Simulation summary

BaGe₂O₇Zr [C2], electrons in the conduction band by r2SCAN with spin–orbit coupling → S (900 K, doping 1e+18 cm⁻³) -562 uV/K, S (900 K, doping 1e+19 cm⁻³) -366 uV/K, S (900 K, doping 1e+20 cm⁻³) -185 uV/K, S (900 K, doping 1e+21 cm⁻³) -83 uV/K
CaGa₄O₈Sr [Imm2], electrons in the conduction band by HSE06 with spin–orbit coupling → S (900 K, doping 1e+18 cm⁻³) -509 uV/K, S (900 K, doping 1e+19 cm⁻³) -313 uV/K, S (900 K, doping 1e+20 cm⁻³) -136 uV/K
K2La2Ti3O10 [I4/mmm], electrons by HSE06 with spin–orbit coupling → S (900 K, doping 1e+18 cm⁻³) -560 uV/K, S (900 K, doping 1e+19 cm⁻³) -362 uV/K, S (900 K, doping 1e+20 cm⁻³) -166 uV/K
F₄La₂S₂Sr [I4/mmm], electrons in the conduction band by HSE06 with spin–orbit coupling → S (900 K, doping 1e+18 cm⁻³) -572 uV/K, S (900 K, doping 1e+19 cm⁻³) -374 uV/K, S (900 K, doping 1e+20 cm⁻³) -182 uV/K
Ba5Bi2O2 [C2/m], electrons by HSE06 with spin–orbit coupling → S (900 K, doping 1e+18 cm⁻³) -630 uV/K, S (900 K, doping 1e+19 cm⁻³) -481 uV/K, S (900 K, doping 1e+20 cm⁻³) -288 uV/K, S (900 K, doping 1e+21 cm⁻³) -123 uV/K
cubic struvite analogue CsMgAsO₄·6H₂O, electrons in the conduction band by r2SCAN with spin–orbit coupling → S (900 K, doping 1e+18 cm⁻³) -552 uV/K, S (900 K, doping 1e+19 cm⁻³) -354 uV/K, S (900 K, doping 1e+20 cm⁻³) -170 uV/K
Ba₂HfS₄ [I4/mmm], electrons in the conduction band by r2SCAN with spin–orbit coupling → S (900 K, doping 1e+18 cm⁻³) -537 uV/K, S (900 K, doping 1e+19 cm⁻³) -347 uV/K, S (900 K, doping 1e+20 cm⁻³) -152 uV/K
Li₂O₂Pd [Immm], hole transport by r2SCAN with spin–orbit coupling → S (900 K, doping 1e+18 cm⁻³) 860 uV/K, S (900 K, doping 1e+19 cm⁻³) 668 uV/K, S (900 K, doping 1e+20 cm⁻³) 470 uV/K, S (900 K, doping 1e+21 cm⁻³) 274 uV/K
ordered Ba₀.₅Sr₀.₅S [R3̄m], hole transport by HSE06 with spin–orbit coupling → S (900 K, doping 1e+18 cm⁻³) 765 uV/K, S (900 K, doping 1e+19 cm⁻³) 567 uV/K, S (900 K, doping 1e+20 cm⁻³) 372 uV/K, S (900 K, doping 1e+21 cm⁻³) 199 uV/K
Al(OH)3 [P212121], electrons by r2SCAN with spin–orbit coupling → S (900 K, doping 1e+18 cm⁻³) -529 uV/K, S (900 K, doping 1e+19 cm⁻³) -332 uV/K, S (900 K, doping 1e+20 cm⁻³) -151 uV/K
NaP₂S₆Sb [P2₁], electrons in the conduction band by r2SCAN with spin–orbit coupling → S (900 K, doping 1e+18 cm⁻³) -724 uV/K, S (900 K, doping 1e+19 cm⁻³) -526 uV/K, S (900 K, doping 1e+20 cm⁻³) -328 uV/K, S (900 K, doping 1e+21 cm⁻³) -130 uV/K
palladium(II) sulfate [C2/c], hole transport by r2SCAN with spin–orbit coupling (remark: The undoped crystal's own electrons and holes change the coefficient by 10 μV/K or more up to 10¹⁸ per cm³ at 900 K, and the second set's often at heavier doping and lower temperature too. Those values hang on the gap, and on giving electrons and holes the same relaxation time. r2SCAN usually makes a gap too narrow. HSE06 gives these bands a gap of 3.15 eV; The holes are so heavy that they may hop rather than move in bands, which the calculation assumes) → S (900 K, doping 1e+18 cm⁻³) 733 uV/K, S (900 K, doping 1e+19 cm⁻³) 641 uV/K, S (900 K, doping 1e+20 cm⁻³) 443 uV/K, S (900 K, doping 1e+21 cm⁻³) 243 uV/K
C₄H₆FKN₂O₆S [P1̄], electrons in the conduction band by HSE06 with spin–orbit coupling (remark: The electrons are so heavy that they may hop rather than move in bands, which the calculation assumes) → S (900 K, doping 1e+18 cm⁻³) -774 uV/K, S (900 K, doping 1e+19 cm⁻³) -575 uV/K, S (900 K, doping 1e+20 cm⁻³) -376 uV/K, S (900 K, doping 1e+21 cm⁻³) -170 uV/K
ordered In₀.₇₅Ga₀.₂₅N [Cm], hole transport by r2SCAN with spin–orbit coupling (remark: The undoped crystal's own electrons and holes change the coefficient by 10 μV/K or more up to 10¹⁹ per cm³ at 600 K and up to 10²⁰ at 900 K, and the second set's often at heavier doping and lower temperature too. Those values, of which some even have their sign reversed, hang on the gap, and on giving electrons and holes the same relaxation time. r2SCAN usually makes a gap too narrow. HSE06 gives these bands a gap of 1.02 eV) → S (900 K, doping 1e+18 cm⁻³) -154 uV/K, S (900 K, doping 1e+19 cm⁻³) 21 uV/K, S (900 K, doping 1e+20 cm⁻³) 349 uV/K, S (900 K, doping 1e+21 cm⁻³) 189 uV/K
copper gallium disulfide [Pmn2₁], electrons in the conduction band by HSE06 with spin–orbit coupling → S (900 K, doping 1e+18 cm⁻³) -372 uV/K, S (900 K, doping 1e+19 cm⁻³) -243 uV/K, S (900 K, doping 1e+20 cm⁻³) -110 uV/K
CuGaHg₂Se₄ [I4̄2m], hole transport by r2SCAN with spin–orbit coupling (remark: The undoped crystal's own electrons and holes change the coefficient by 10 μV/K or more up to 10¹⁹ per cm³ at 300 K, up to 10²⁰ at 600 K and up to 10²⁰ at 900 K, and the second set's often at heavier doping and lower temperature too. Those values, of which some even have their sign reversed, hang on the gap, and on giving electrons and holes the same relaxation time. r2SCAN can close a real gap) → S (900 K, doping 1e+18 cm⁻³) -59 uV/K, S (900 K, doping 1e+19 cm⁻³) -37 uV/K, S (900 K, doping 1e+20 cm⁻³) 169 uV/K, S (900 K, doping 1e+21 cm⁻³) 162 uV/K
RbS₂Sm [R3̄m], hole transport by HSE06 → S (900 K, doping 1e+18 cm⁻³) 735 uV/K, S (900 K, doping 1e+19 cm⁻³) 537 uV/K, S (900 K, doping 1e+20 cm⁻³) 342 uV/K, S (900 K, doping 1e+21 cm⁻³) 173 uV/K
monocalcium gallate [Ama2], electrons in the conduction band by r2SCAN with spin–orbit coupling → S (900 K, doping 1e+18 cm⁻³) -514 uV/K, S (900 K, doping 1e+19 cm⁻³) -318 uV/K, S (900 K, doping 1e+20 cm⁻³) -140 uV/K
HfS₄Sr₂ [Pbam], hole transport by HSE06 with spin–orbit coupling → S (900 K, doping 1e+18 cm⁻³) 650 uV/K, S (900 K, doping 1e+19 cm⁻³) 452 uV/K, S (900 K, doping 1e+20 cm⁻³) 264 uV/K, S (900 K, doping 1e+21 cm⁻³) 114 uV/K
bixbyite indium sesquioxide, hole transport by HSE06 with spin–orbit coupling (remark: The holes are so heavy that they may hop rather than move in bands, which the calculation assumes) → S (900 K, doping 1e+18 cm⁻³) 884 uV/K, S (900 K, doping 1e+19 cm⁻³) 686 uV/K, S (900 K, doping 1e+20 cm⁻³) 488 uV/K, S (900 K, doping 1e+21 cm⁻³) 288 uV/K
AsS₂Te [P1], hole transport by HSE06 with spin–orbit coupling → S (900 K, doping 1e+18 cm⁻³) 699 uV/K, S (900 K, doping 1e+19 cm⁻³) 502 uV/K, S (900 K, doping 1e+20 cm⁻³) 304 uV/K, S (900 K, doping 1e+21 cm⁻³) 105 uV/K
FNb₂O₇Sb [Cmmm], hole transport by HSE06 with spin–orbit coupling → S (900 K, doping 1e+18 cm⁻³) 796 uV/K, S (900 K, doping 1e+19 cm⁻³) 598 uV/K, S (900 K, doping 1e+20 cm⁻³) 400 uV/K, S (900 K, doping 1e+21 cm⁻³) 204 uV/K
magnesium selenate [Pnma], electrons in the conduction band by HSE06 with spin–orbit coupling → S (900 K, doping 1e+18 cm⁻³) -555 uV/K, S (900 K, doping 1e+19 cm⁻³) -358 uV/K, S (900 K, doping 1e+20 cm⁻³) -173 uV/K
beta-silver bismuth diselenide, hole transport by r2SCAN with spin–orbit coupling (remark: The undoped crystal's own electrons and holes change the coefficient by 10 μV/K or more up to 10¹⁸ per cm³ at 300 K, up to 10¹⁹ at 600 K and up to 10²⁰ at 900 K, and the second set's often at heavier doping and lower temperature too. Those values hang on the gap, and on giving electrons and holes the same relaxation time. r2SCAN usually makes a gap too narrow. HSE06 gives these bands a gap of 0.38 eV) → S (900 K, doping 1e+18 cm⁻³) 123 uV/K, S (900 K, doping 1e+19 cm⁻³) 160 uV/K, S (900 K, doping 1e+20 cm⁻³) 284 uV/K, S (900 K, doping 1e+21 cm⁻³) 149 uV/K